{"formula": "Bi2O2(SO4)", "sg": "C2/c", "case": "(110) surface, ending in Bi over Bi and 5 O, from the bulk band edges", "xc": "HSE06 hybrid DFT", "E_vac − E_CBM [eV]": 2.11}
{"formula": "tetragonal barium tetrafluorostannate", "sg": "P4/nmm", "case": "(001) surface plane, outermost layer Sn, subsurface 2 F, from the bulk band edges", "xc": "r²SCAN+rVV10", "E_vac − E_CBM [eV]": 2.21}
{"formula": "tetragonal Ag2ZnGeTe4", "sg": "I-4", "case": "(110) surface plane, outermost layer AgGeTe2, subsurface Te, from the bulk band edges", "xc": "r²SCAN+rVV10", "E_vac − E_CBM [eV]": 4.45}
{"formula": "AgAlTe2", "sg": "I-42d", "case": "(102) surface, ending in Te over Ag2Al2Te2, from the bulk band edges", "xc": "r²SCAN+rVV10", "E_vac − E_CBM [eV]": 3.68}
{"formula": "beta-zirconium oxide phosphate", "case": "(001) surface plane, outermost layer O, subsurface P, from the bulk band edges", "xc": "r2SCAN meta-GGA", "E_vac − E_CBM [eV]": 5.31}
{"formula": "cubic SrAuP", "sg": "P213", "case": "(001) surface plane, 13.1 Å thick layer", "xc": "r2SCAN meta-GGA", "E_vac − E_CBM [eV]": 3.49}
{"formula": "trigonal InGa2N2As", "sg": "P3m1", "case": "(11-20) surface plane, 5.3 Å thick layer", "xc": "GGA-PBEsol", "E_vac − E_CBM [eV]": 4.57}
{"formula": "tetragonal Ba2Cu2CoO2S2", "sg": "I4/mmm", "case": "(001) surface plane, outermost layer a half-occupied layer of Cu, subsurface S, from the bulk band edges", "xc": "HSE06 hybrid DFT", "E_vac − E_CBM [eV]": 3.19}
{"formula": "HfSn2S3Se3", "case": "Pb atom occupying a Sn lattice site (next to 4 S and 2 Se) in a sheet, 16.7% Pb doping", "xc": "GGA-PBEsol", "E_vac − E_CBM [eV]": 5.79}
{"formula": "BaCuTaSe4", "sg": "P21/m", "case": "(102) surface, ending in Se (out of 3 Se) over Cu, Ta, Ba, Se, 2 Se (out of 3 Se) and 3 Se, from the bulk band edges", "xc": "r²SCAN+rVV10", "E_vac − E_CBM [eV]": 3.74}
{"formula": "wolframite-type magnesium tungstate", "case": "(110) surface plane, outermost layer 2 O, subsurface MgW, from the bulk band edges", "xc": "HSE06 hybrid DFT", "E_vac − E_CBM [eV]": 3.57}
{"formula": "orthorhombic Al2SnS4", "sg": "Cccm", "case": "(011) surface plane, outermost layer 2 S, subsurface Al, from the bulk band edges", "xc": "r2SCAN meta-GGA", "E_vac − E_CBM [eV]": 4.12}
{"formula": "orthorhombic MgSi2O5", "sg": "Cmcm", "case": "(001) surface plane, 19.2 Å thick layer", "xc": "GGA-PBEsol", "E_vac − E_CBM [eV]": 4.02}
{"formula": "chalcopyrite magnesium germanium phosphide", "case": "(001) surface plane, outermost layer a half-occupied layer of P, subsurface MgGe, from the bulk band edges", "xc": "r2SCAN meta-GGA", "E_vac − E_CBM [eV]": 3.90}
{"formula": "orthorhombic Cs2Li3GaO4", "sg": "Ibam", "case": "(011) surface plane, outermost layer Li, subsurface O, from the bulk band edges", "xc": "r2SCAN meta-GGA", "E_vac − E_CBM [eV]": -1.10}
{"formula": "triclinic potassium gadolinium molybdate", "case": "(01-1) surface plane, outermost layer O, subsurface O and 2 O, from the bulk band edges", "xc": "HSE06 hybrid DFT", "E_vac − E_CBM [eV]": 3.77}